Computed values

Calculations on hexagonal Ni2SnTe2 (space group No. 194) with PBEsol+DMFT yield an electronic heat capacity coefficient γ of 8.615 mJ/(mol K²). With r²SCAN, we obtain for monoclinic Ca8Ga2Ge (space group No. 12) an energy above hull of 40 meV/atom, a cohesive energy of 2.77 eV/atom, a states at Fermi level of 0.38 per eV per atom, an unenhanced Sommerfeld coefficient of 9.9 mJ/(mol K²) and a density of 2.64 g/cm³. Calculations on tetragonal Ta2Ir2GaSb (space group No. 122) with r²SCAN yield an isochoric heat capacity (50 K) of 40.2 J/(mol K), an isochoric heat capacity (100 K) of 98.4 J/(mol K), an isochoric heat capacity (200 K) of 133.8 J/(mol K), an isochoric heat capacity (298 K) of 142.2 J/(mol K), an isochoric heat capacity (600 K) of 147.6 J/(mol K) and an isochoric heat capacity (1000 K) of 148.8 J/(mol K). Calculations on ScTi2TaN4 (space group P2/m) with r²SCAN yield an energy above hull of 99 meV/atom, a cohesive energy of 6.87 eV/atom, a states at Fermi level of 0.38 per eV per atom, an unenhanced Sommerfeld coefficient of 7.20 mJ/(mol K²), a density of 7.72 g/cm³ and a formation energy with spin-orbit coupling of -1.803 eV/atom. With r²SCAN, we obtain for CoSn4 (space group Fdd2) an energy above hull of 165 meV/atom, a cohesive energy of 3.39 eV/atom, a states at Fermi level of 0.49 per eV per atom, an unenhanced Sommerfeld coefficient of 5.80 mJ/(mol K²), a density of 7.42 g/cm³ and a formation energy with spin-orbit coupling of 0.167 eV/atom. With PET-OMAD-S (machine-learned potential), we obtain for orthorhombic Al3P2As (space group No. 31) a lowest optical phonon at the zone centre (negative if imaginary) of 74.73 cm⁻¹, a mean linear thermal expansion coefficient at 300 K of 2.718 10⁻⁶/K, a mean Grüneisen parameter at 300 K of 0.382, a heat capacity at constant pressure at 300 K of 127.38 J/(mol K) and an entropy at 298.15 K of 144.96 J/(mol K). Calculations on rhombohedral HfNb3O6 (space group No. 148) with r2SCAN, quasi-harmonic to first order, at constant pressure, with the electrons' part, if any yield a heat capacity at constant pressure at 300 K by r2SCAN of 193 J/(mol K). With r2SCAN+U, we obtain for tetragonal CrTiSbO6 (space group No. 102) a vibrational entropy (50 K) of 3.6 J/(mol K), a vibrational entropy (100 K) of 22.5 J/(mol K), a vibrational entropy (200 K) of 79.2 J/(mol K), a vibrational entropy (298 K) of 135.0 J/(mol K), a vibrational entropy (600 K) of 265.5 J/(mol K) and a vibrational entropy (1000 K) of 373.5 J/(mol K). Calculations on tetragonal Ru3Co2 (space group No. 139) ([001] axis strained uniaxially by -1.2%) with PBEsol+DMFT yield an electronic heat capacity coefficient γ of 30.500 mJ/(mol K²). With r2SCAN+rVV10, we obtain for monoclinic In2UTe3 (space group No. 12) an energy above hull of 94 meV/atom, a cohesive energy of 3.72 eV/atom, a states at Fermi level of 0.43 per eV per atom, an unenhanced Sommerfeld coefficient of 6.06 mJ/(mol K²), a density of 6.93 g/cm³ and a formation energy with spin-orbit coupling of -0.581 eV/atom. Calculations on Ba6PdAs2N (space group P21/c) with r2SCAN+rVV10 yield an energy above hull of 71 meV/atom, a cohesive energy of 3.80 eV/atom, a states at Fermi level of 0.08 per eV per atom, an unenhanced Sommerfeld coefficient of 1.9 mJ/(mol K²) and a density of 5.28 g/cm³. Calculations on tetragonal Cr2Co5Ni (space group No. 139) with PBEsol+DMFT yield an electronic heat capacity coefficient γ of 47.184 mJ/(mol K²). With r²SCAN, we obtain for CuAl with Pd on 3 of 10 Cu sites and Sb on 2 of 10 Al sites (remark: it fails the test of stability) a volume change on forming from the elements of -3.87 %, a heat of formation of -0.3084 eV/atom and an energy above competing phases of 0.1390 eV/atom. With r²SCAN, we obtain for monoclinic V7Ga3 (space group No. 12) an energy above hull of 21 meV/atom, a cohesive energy of 4.38 eV/atom, a states at Fermi level of 0.55 per eV per atom, an unenhanced Sommerfeld coefficient of 12.9 mJ/(mol K²) and a density of 6.72 g/cm³. Calculations on trigonal Mn2Ga3 (space group No. 164) (biaxially strained by -2.4% in the (0001) plane) with PBEsol+DMFT yield an electronic heat capacity coefficient γ of 91.50 mJ/(mol K²). With r²SCAN, we obtain for tetragonal ScZn12 (space group No. 139) an energy above hull of 0.0 meV/atom, a cohesive energy of 1.83 eV/atom, a states at Fermi level of 0.19 per eV per atom, an unenhanced Sommerfeld coefficient of 5.7 mJ/(mol K²) and a density of 7.22 g/cm³.